Calculated properties

Zr2RuRh (P4/mmm, #123) by r2SCAN -> average QTAIM charge of Zr 1.56 e, average QTAIM charge of Ru -1.56 e, average QTAIM charge of Rh -1.57 e
C15H11NO2 (P-1, #2) by r²SCAN+rVV10 -> average QTAIM charge of C 0.19 e, average QTAIM charge of H 0.07 e, average QTAIM charge of O -1.20 e, average QTAIM charge of N -1.28 e
Ba3AlSi2 (P2_1/c, #14) by r2SCAN -> average QTAIM charge of Ba 1.17 e, average QTAIM charge of Al 0.80 e, average QTAIM charge of Si -2.16 e
Sc2ZrNi4Si4 (Immm, #71) by r2SCAN -> average QTAIM charge of Sc 1.57 e, average QTAIM charge of Zr 1.56 e, average QTAIM charge of Ni -0.58 e, average QTAIM charge of Si -0.59 e
RbAg2AsO4 (I-42m, #121) by r2SCAN -> average QTAIM charge of Rb 0.85 e, average QTAIM charge of Ag 0.64 e, average QTAIM charge of As 2.75 e, average QTAIM charge of O -1.22 e
Mg16GaAl12 (I-43m, #217) by r2SCAN -> average QTAIM charge of Mg 1.36 e, average QTAIM charge of Ga -0.43 e, average QTAIM charge of Al -1.78 e
HgCdOSe (Pca2_1, #29) by r2SCAN -> average QTAIM charge of Hg 0.56 e, average QTAIM charge of Cd 1.14 e, average QTAIM charge of O -1.14 e, average QTAIM charge of Se -0.56 e
C5H8O3S (P-1, #2) by r²SCAN+rVV10 -> average QTAIM charge of C 0.13 e, average QTAIM charge of H 0.09 e, average QTAIM charge of O -1.32 e, average QTAIM charge of S 2.58 e
Fe8Al4C (Pmm2) by r2SCAN -> average QTAIM charge of Fe -0.39 e, average QTAIM charge of Al 1.22 e, average QTAIM charge of C -1.79 e
Ti3Al5 (P4/mmm) by r2SCAN -> average QTAIM charge of Ti 0.80 e, average QTAIM charge of Al -0.48 e
Zr2IrCu (Pmc21) by r2SCAN -> average QTAIM charge of Zr 1.58 e, average QTAIM charge of Ir -2.11 e, average QTAIM charge of Cu -1.05 e
Bi2MgVO6 (P2_1/c, #14) by r²SCAN+U -> average QTAIM charge of Bi 1.96 e, average QTAIM charge of Mg 1.76 e, average QTAIM charge of V 2.19 e, average QTAIM charge of O -1.31 e